Computed values

## Li1 Mo1 O6 V1 (space group Cm, #8)
r2SCAN+U results
cell volume (18 atoms): 209.2 Å³

## NiAs-type CrTe (space group P63/mmc)
DFT (r2SCAN) results
cell volume (Z = 2): 94.79 Å³
volume per atom: 23.70 Å³

## LaFe2Ir2As12 (space group C2/m)
DFT (PBEsol) results
cell volume (Z = 2): 606.3 Å³
volume per atom: 17.83 Å³

## Fe3InSn2 (space group P6/mmm)
DFT (PBEsol) results
remark: not the ground state
cell volume (Z = 1): 102.8 Å³

## Cl3 Si1 (space group C2/m, #12)
r2SCAN+D3(BJ) results
cell volume (Z = 4): 452.1 Å³

## Ca3 Hf1 O32 V12 (space group C2/m, #12)
r2SCAN+U results
cell volume (Z = 2): 1260 Å³

## Cs2BeSi (space group Cmcm)
PET-OMat-S (machine-learned potential) results
cell volume (Z = 4): 583.0 Å³
volume per atom: 36.44 Å³

## Cl6 Fe1 Ti1 (space group R3, #146)
DFT (LDA) results
cell volume (hexagonal axes): 489.9 Å³
number of atoms in the cell: 24

## Ba2 Cd1 O6 U1 (space group Fm-3m, #225)
PBEsol+U results
cell volume (40 atoms): 637.4 Å³
volume per atom: 15.94 Å³

## Al1 B2 Ga2 Sb5 (space group R3m, #160)
DFT (PBEsol) results
cell volume (hexagonal axes, Z = 3): 725.5 Å³

## PbGe2Si3N8 (space group Pm)
DFT (PBEsol) results
cell volume: 167.1 Å³
number of formula units Z: 1

## F6 Hg2 In1 Nb1 (space group R-3m, #166)
r2SCAN+rVV10 results
cell volume (hexagonal axes, 30 atoms): 558.0 Å³

## K1 Nd1 Te2 (space group R-3m, #166)
r2SCAN+rVV10 results
cell volume (hexagonal axes, 12 atoms): 442.8 Å³

## Cs2RbSn2Br7 (space group I4/mmm)
r2SCAN+rVV10 results
cell volume (Z = 2): 965.5 Å³
volume per atom: 40.23 Å³

## Li2InGaSi2Te2Se6 (space group P1)
r2SCAN+rVV10 results
cell volume: 365.5 Å³
number of formula units Z: 1

## IrSn2 (space group Fm-3m)
DFT (PBE) results
cell volume: 265.1 Å³
number of atoms in the cell: 12
volume per atom: 22.09 Å³

## cubic YSn3
DFT (r2SCAN) results
cell volume: 103.5 Å³
number of atoms in the cell: 4
volume per atom: 25.89 Å³

## Co8Al (space group I4/mmm)
DFT (r2SCAN) results
cell volume: 199.6 Å³
number of formula units Z: 2

## TiSnAs2S2 (space group Imm2)
optB88-vdW results
cell volume (Z = 2): 254.3 Å³

## Ag3 As1 Ca3 P1 Sb1 (space group P-6, #174)
DFT (PBEsol) results
cell volume: 191.0 Å³
number of atoms in the cell: 9
volume per atom: 21.22 Å³

## Hf3 Se8 Zr1 (space group C2/m, #12)
PET-OMat-S+D3(BJ) (machine-learned potential) results
cell volume: 583.4 Å³
number of atoms in the cell: 24

## zincblende InP (space group F-43m, #216)
DFT (LDA) results
cell volume (8 atoms): 199.1 Å³

## AgSbTe2 (space group Fd-3m)
PET-OMAD-S (machine-learned potential) results
cell volume: 1728 Å³
number of atoms in the cell: 64

## In1 Pt1 Y1 (space group P-62m, #189)
DFT (r2SCAN) results
cell volume (Z = 3): 195.1 Å³